Fe$_{15}$Ge (Cmmm)
functional: DFT-r2SCAN
energy above hull: 0.0 meV/atom
cohesive energy: 4.65 eV/atom
states at Fermi level: 0.50 per eV per atom
unenhanced Sommerfeld coefficient: 18.7 mJ/(mol K²)
density: 8.00 g/cm³

Ir$_{3}$CuGa$_{4}$ (I4/mmm)
functional: DFT-r2SCAN
energy above hull: 91 meV/atom
cohesive energy: 4.92 eV/atom
states at Fermi level: 0.20 per eV per atom
unenhanced Sommerfeld coefficient: 3.76 mJ/(mol K²)
density: 13.79 g/cm³
formation energy with spin-orbit coupling: -0.317 eV/atom